DFT results

Compound  Symmetry  Case  experimental value  Method  Remark  Result
MgRhSn2  Cmcm  -  -  r²SCAN  -  shear modulus 40.4 GPa; Young's modulus 106 GPa; Poisson ratio 0.31; density 7.44 g/cm³; hydrostatic bulk modulus 94.0 GPa; universal anisotropy index 0.69
monoclinic MgCo3P8O24  C2  -  -  r2SCAN+U  -  gap slope with pressure -21.7 meV/GPa; calculated gap slope with log volume 1.47 eV; calculated least direct gap slope with log volume 1.51 eV; log moment slope with log volume 0.00; hydrostatic bulk modulus 67.8 GPa
trigonal In2SnGeTe6  P31m  -  -  HSE06+D3(BJ)  -  calculated band gap 0.51 eV
monoclinic BaTiO3  P2_1/m  -  -  r²SCAN  -  nearest neighbours (Ti–O) 1.76 Å; nearest neighbours (Ba–O) 2.61 Å
orthorhombic MgZnMnO4  Imma  T/K = 600  -  r2SCAN+U  -  lattice thermal conductivity 8.8 W/(m K); isotopically pure lattice thermal conductivity 8.9 W/(m K); lattice thermal conductivity in 100 nm grains 6.0 W/(m K); lattice thermal diffusivity 2.4 mm²/s; isochoric heat capacity 3.72 MJ/(m³ K); heat capacity weighted anharmonic linewidth percent of frequency 2.1
Mg2HgZnTe4  Pmm2  -  -  PBE0  -  calculated smallest direct gap 2.455 eV
tetragonal LaMgGe  P4/nmm  (0 0 1) facet, top layer La, then Ge  -  r²SCAN  -  work function 2.68 eV
orthorhombic BaAsF  Cmcm  -  -  GGA-PBEsol  without LO-TO splitting  top optical phonon 245 cm⁻¹
troilite FeS  -  -  -  r²SCAN  -  mean Bader charge (Fe) 1.02 e; mean Bader charge (S) -1.02 e
rhombohedral Ca2Rh3Al  R-3m  neutral Al_Ca, 24-atom supercell, elemental reference states  -  SOGGA  doubtful: it includes the strain energy of another functional's geometry  defect formation energy 0.30 eV
BaLaAgSe2S  Cmcm  S vacancy, in the growth that favours it most  -  r2SCAN+rVV10 with HSE06 band edges  further charges may be stable  formation energy with Fermi level at valence band top (charge +2) 0.65 eV; formation energy with Fermi level at valence band top (charge +1) 1.60 eV; formation energy with Fermi level at valence band top (charge 0) 2.54 eV
Sr2P2S6  P21/c  -  -  r²SCAN  -  rms displacement along one axis at 0 K (Sr) 0.048 Å; rms displacement along one axis at 0 K (P) 0.047 Å; rms displacement along one axis at 0 K (S) 0.057 Å
orthorhombic VCrB  Pnma  -  -  r²SCAN  -  absorption of a small sphere in water (400 to 700 nm) 9.3 μm²/μm³; absorption of a small sphere in water (700 to 1350 nm) 3.8 μm²/μm³
tetragonal Y3Li2Ag  P4/mmm  -  -  PET-MAD-S 1.6 (machine-learned potential)  -  lowest optical phonon at the zone centre (negative if imaginary) 66.52 cm⁻¹
orthorhombic CaFe2PN  Cmcm  -  -  r²SCAN  -  log moment slope with log volume 1.02; hydrostatic bulk modulus 118 GPa
tetragonal MgHf4N5  I4/m  -  -  GGA-PBEsol  -  volume 11.2 Å³ per atom
tetragonal La2Ir4InGa3  P-4m2  -  -  r²SCAN  -  states at Fermi level with spin-orbit coupling 0.42 per eV per atom
BiIrTe  P213  holes  -  r2SCAN+SOC  The undoped crystal's own electrons and holes change the coefficient by 10 μV/K or more up to 10¹⁸ per cm³ at 600 K and up to 10¹⁹ at 900 K, and the second set's often at heavier doping and lower temperature too. Those values hang on the gap, and on giving electrons and holes the same relaxation time. r2SCAN usually makes a gap too narrow. HSE06 gives these bands a gap of 0.86 eV  highest power factor over relaxation time (300 K) 14 ×10¹⁰ W/(m K² s); highest power factor over relaxation time (600 K) 37 ×10¹⁰ W/(m K² s); highest power factor over relaxation time (900 K) 52 ×10¹⁰ W/(m K² s)
monoclinic CaPt2Sn2  P2_1/m  -  -  r²SCAN  -  plasma frequency 4.35 eV; rms Fermi velocity 6.54 ×10⁵ m/s; resistivity times mean free path 17.9 ×10⁻¹⁶ Ω m²; lowest plasma frequency 3.11 eV; highest plasma frequency 5.20 eV; resistivity times mean free path along best axis 12.4 ×10⁻¹⁶ Ω m²
trigonal Co2Pt  P-3m1  (0001) in-plane biaxial strain of +2%, no out-of-plane cell relaxation  -  r2SCAN-L  -  density of states within about 0.2 eV of the Fermi level 0.911 states/eV per atom; mean Fermi velocity 3.710 10⁵ m/s; spin polarisation near the Fermi level -63.02 %; largest spin moment on one atom 1.891 μB; energy relative to the unstrained cell 13.66 meV/atom; mean in-plane stress, positive in tension 9.306 GPa
rhombohedral AgIrF6  R-3  -  -  r2SCAN shifted to the HSE06 gap  -  calculated onset above band gap 0.02 eV; onset of direct absorption at 10 per μm 1.43 eV; direct absorption at 589 nm 43 per μm; efficiency of an ideal solar cell 0.5 μm thick by direct absorption 32.2 %
hexagonal Na2CO3  -  ε_biax = -1.5% in the (0001) plane  unstrained Na2CO3 (phase not stated): refractive index = 1.535 (single value)  G0W0+BSE  -  binding energy of the lowest direct exciton 1.868 eV; refractive index at 589 nm with excitons 1.562
bilayer with MoTeS on top of MoSSe  -  -  -  r2SCAN+rVV10  -  binding energy 17.84 meV/Å²; spacing 3.442 Å; interface dipole 0.106 eV
orthorhombic BaMnSn2Se4  Cmcm  -  -  r2SCAN+rVV10  -  calculated band gap 0.63 eV